Simulation summary

Calculations on a Sb-for-Nb substitution (SbNb) (site 1 of 2) in Nb$_{2}$WMoS$_{8}$ (niobium tungsten molybdenum sulfide) (Pm) (1 of 4 replaced) with optB88-vdW yield a DOS within ~0.4 eV of E$_{F}$ of 0.390 states/eV per atom.

With r2SCAN, we obtain for Ca2Zn2Al3 (C2/m) a stiffness matrix element C$_{11}$ of 104 GPa, a stiffness matrix element C$_{12}$ of 24.7 GPa, a stiffness matrix element C$_{13}$ of 30.6 GPa, a stiffness matrix element C$_{22}$ of 108 GPa, a stiffness matrix element C$_{23}$ of 36.8 GPa and a stiffness matrix element C$_{33}$ of 105 GPa.

Calculations on a Mn-for-Ti substitution (MnTi) in intermetallic TiNbGaAl (Pmmm) (1 of 8 replaced) with PET-OMat-S (machine-learned potential) yield a substitution energy of 1.0 eV.

Calculations on yttrium orthoaluminate perovskite with r2SCAN yield a pressure derivative of the highest mode frequency of 5.5 cm-1/GPa, a −∂ln ν/∂ln V for the topmost phonon mode of 1.56, a lowest mode Grüneisen constant from 50 cm-1 upwards of -0.17 and a bulk modulus (K) of 209 GPa. Experiment gives it a bulk modulus of 192 GPa.